At the DFT-PBEsol level, LiBSiO4 [I-4] (+0.8% biaxial strain in the (001) plane) shows an energy relative to the unstrained cell of 0.382 meV/atom and a mean in-plane stress, positive in tension of 1.145 GPa.